First-principles data

Zr₂Cu₂Ga₃ (Cmcm, no. 63) | r2SCAN | compression modulus 130 GPa
BaPd₄Ga₄ (I4/m, no. 87) | r2SCAN | compression modulus 96 GPa